DFT results

Calculations on Ga2GeMgSb4 (space group I-4, No. 82) with r2SCAN+rVV10 yield a cell volume of 476.2 Å³ and a number of atoms in the cell of 16.

With r²SCAN, we obtain for C3HfNbTa2 (space group R3m, No. 160) a cell volume (hexagonal axes, Z = 3) of 268.0 Å³.

Calculations on Al3Cu5Pt4Ta2Ti2 (space group Fmm2, No. 42) with PET-OMat-S (machine-learned potential) yield a cell volume (Z = 4) of 941.9 Å³ and a volume per atom of 14.72 Å³.

Calculations on LiLu(NO3)4 (space group P1) with HSE yield a cell volume of 398.7 Å³ and a number of atoms in the cell of 18.

Calculations on MgPd5Te (space group P4/mmm) with r²SCAN yield a cell volume of 118.8 Å³ and a number of formula units Z of 1.

Calculations on cadmium polonide (space group F-43m, No. 216) with r2SCAN+SOC yield a cell volume (Z = 4) of 312.1 Å³.

Calculations on Cr3Mn3P2 (space group C2, No. 5) with r²SCAN yield a cell volume (Z = 4) of 425.3 Å³ and a volume per atom of 13.29 Å³.

Calculations on Co2FePd2 (space group C2/m, No. 12) with EAM (force field) yield a cell volume of 128.4 Å³ and a number of formula units Z of 2.

Calculations on AsNbPTa (space group Pc, No. 7) with GGA-PBE yield a cell volume (8 atoms) of 134.3 Å³ and a volume per atom of 16.79 Å³.

With r²SCAN, we obtain for stannous selenide (space group P2_1/m, No. 11) a cell volume of 111.6 Å³ and a number of formula units Z of 2.

Calculations on CuK2NbS4 (space group Fddd, No. 70) with r2SCANh yield a cell volume of 1695 Å³ and a number of formula units Z of 8.

Calculations on Mo5Nb3 (space group Im-3m, No. 229) with GGA-PBEsol yield a cell volume of 256.3 Å³ and a number of formula units Z of 2.